DFT results

orthorhombic CrScO4 in Cmcm, orthorhombic / DFT-r2SCAN / volumetric mass density 3.427 g/cm^3 / ⟨dNN⟩ 1.765 Å / unit cell dimension a 5.652 Å / cell length b 8.392 Å / c-axis lattice parameter 6.578 Å / shortest interatomic distance involving Cr 1.668 Å
NiCuAs6 in C2/m / DFT-r2SCAN / DOS at EF 0.48 per eV per atom
rhombohedral YSr2SbO6 in R-3, rhombohedral / DFT-r2SCAN / magnitude of e²qQ/h at the O site 4.07 MHz / highest O NQR frequency 1.21 MHz
rhombohedral Zr7HfC4O in R3m, rhombohedral / DFT-r2SCAN / V/N 15.6 Å3/atom